First-principles data

- NiCoHfSi2 in I-4m2, No. 119: PBEsol volume of the conventional unit cell 130.8 Å³, number of atoms in the cell 10
- Cd3MgNaP3 in P2_1/m, No. 11: r2SCAN unit cell volume 358.9 Å³, number of atoms in the cell 16
- KAgMnS2 in I-4m2: PET-OMat-S (machine-learned potential) (remark: not the ground state) volume of the conventional unit cell 234.9 Å³, number of atoms in the cell 10
- B2 VRu in Pm-3m: r2SCAN cell volume V (Z = 1) 26.92 Å³, volume per atom 13.46 Å³